rev-vdW-DF2 run on NaLaLi₂Cl₆ (R3) finished: conventional cell volume (hexagonal axes, 30 atoms) = 702.7 Å³
MACE-MPA-0 (machine-learned potential) run on ZnSe (Fm-3m) finished: conventional cell volume (8 atoms) = 153.9 Å³
DFT (PBEsol) run on Pu₂SOF₂ (I222) finished: conventional cell volume = 397.5 Å³, number of atoms in the cell = 24, volume per atom = 16.56 Å³
DFT (PBE) run on K₂Ni₃Te₄ (Fmmm) finished: conventional cell volume = 1042 Å³, number of formula units Z = 4, volume per atom = 28.94 Å³
DFT (PBEsol) run on CaMgAsO4F (C2/c) finished: conventional cell volume = 388.7 Å³, number of atoms in the cell = 32
PET-OMat-S (machine-learned potential) run on SrZnNiSi₂N (F222) finished: conventional cell volume = 380.9 Å³, number of formula units Z = 4
r²SCAN+rVV10 run on RbUI₆ (R-3) finished: conventional cell volume (hexagonal axes) = 1051 Å³, number of formula units Z = 3
PBE+U run on CsKCoF₅ (Cmcm) finished: conventional cell volume (Z = 4) = 636.8 Å³
DFT (PBEsol) run on HfNi₂Si₂ (I4/mmm) finished: conventional cell volume = 132.3 Å³, number of atoms in the cell = 10, volume per atom = 13.23 Å³
SCAN+rVV10 run on Ca₂Pd₃Si (R-3m) finished: conventional cell volume (hexagonal axes) = 320.3 Å³, number of atoms in the cell = 18
DFT (r2SCAN) run on YScCSe (R3m) finished: conventional cell volume (hexagonal axes) = 219.1 Å³, number of atoms in the cell = 12, volume per atom = 18.25 Å³
r²SCANh run on Ca23HgSb8(BO3)8 (P3) finished: conventional cell volume = 1173 Å³, number of formula units Z = 1
DFT (PBEsol) run on ordered Cd₀.₂Hg₀.₈Te (I-4m2) finished: conventional cell volume (20 atoms) = 694.2 Å³
RPBE run on zinc-blende indium monophosphide (F-43m) finished: conventional cell volume (Z = 4) = 217.8 Å³
DFT (r2SCAN) run on Mn₂Ni₅Ge (P4/mmm) finished: conventional cell volume = 91.60 Å³, number of atoms in the cell = 8
vdW-DF2 run on CsNaZn₂P₂ (P4mm) finished: conventional cell volume = 158.0 Å³, number of formula units Z = 1
MACE-MPA-0 (machine-learned potential) run on Y₂TiCu₆ (P6/mmm) finished: conventional cell volume = 152.7 Å³, number of atoms in the cell = 9
r²SCAN+rVV10 run on C₈H₁₀BrN₃O₂ (Cc) finished: conventional cell volume = 917.8 Å³, number of atoms in the cell = 96
DFT (PBEsol) run on SrMgZn₂ (R-3m) finished: conventional cell volume (hexagonal axes, Z = 3) = 295.4 Å³
hybrid DFT (HSE06) run on GdFeO3-type YTiO₃ finished: conventional cell volume = 230.0 Å³, number of atoms in the cell = 20
DFT (PBE) run on Ba₃LaBi₂ (P4/mmm) finished: conventional cell volume (Z = 2) = 514.2 Å³
PET-MAD-S 1.6 (machine-learned potential) run on ordered Hf₀.₆Zr₀.₄N (C2/m) finished: conventional cell volume (20 atoms) = 237.0 Å³
OFR2 run on BaSrAgAuO₄ (P-1) finished: conventional cell volume (8 atoms) = 131.5 Å³
PET-OMAD-S (machine-learned potential) run on Sn3Si5 (P3m1) finished: conventional cell volume (8 atoms) = 198.3 Å³